DFT results

We ran DFT-r2SCAN on FeNi3Al4 (P4/mmm) and found that its bulk modulus is 156 GPa.
We ran DFT-r2SCAN on scandium magnesium zirconium nitride (ScMgZr<sub>2</sub>N) (P4/mmm) and found that its bulk modulus is 120 GPa.
We ran DFT-r2SCAN on YMg2Pd4Al (R-3m) and found that its bulk modulus is 105 GPa.
When platinum aluminum silicide (Pt<sub>3</sub>Al<sub>5</sub>Si) (C2/c) is calculated with DFT-r2SCAN, the bulk modulus is 150 GPa.
We ran DFT-r2SCAN on Sc<sub>4</sub>GeC<sub>2</sub>Bi (P-6m2) and found that its bulk modulus is 102 GPa.
When AlN (F-43m) is calculated with DFT-PBEsol, the bulk modulus is 202 GPa. In experiments on AlN (P63mc), the bulk modulus is 201 GPa (ceramic, hot pressed, 1% porosity).
We ran DFT-r2SCAN on SrRhCu (Imma) and found that its bulk modulus is 90 GPa.
We ran DFT-r2SCAN on Nb₄MnC₂ (Cmcm) and found that its bulk modulus is 185 GPa.
We ran DFT-r2SCAN on intermetallic CaY<sub>2</sub>Au<sub>3</sub> (P4/mmm) and found that its bulk modulus is 76 GPa.
When barium scandium gallium oxide (Ba<sub>2</sub>ScGaO<sub>5</sub>) (Imma) is calculated with DFT-r2SCAN, the bulk modulus is 115 GPa.
When intermetallic La<sub>2</sub>Zn<sub>2</sub>Ga (C2/m) is calculated with DFT-r2SCAN, the bulk modulus is 52 GPa.
When cadmium ferrite (Imma) is calculated with PET-OMat-S (machine-learned potential), the bulk modulus is 149 GPa.
We ran r2SCAN+rVV10 on C₅H₉CdClN₂S₃ (P1̄, #2) and found that its bulk modulus is 14 GPa.
We ran r2SCAN+rVV10 on magnesium vanadium sulfide (Mg<sub>3</sub>VS<sub>4</sub>) (Pm-3m) and found that its bulk modulus is 84 GPa.
When Zn3MoO4 (P-4m2) is calculated with r2SCAN+U, the bulk modulus is 145 GPa.
When copper nickel aluminum silicide (Cu<sub>2</sub>Ni<sub>2</sub>Al<sub>5</sub>Si<sub>3</sub>) (Fmm2) is calculated with PET-OMat-S (machine-learned potential), the bulk modulus is 113 GPa.